Simulation summary

r²SCAN run on BaGe2Ru2 (Fddd) finished: total spin moment = 0.00 μB per formula unit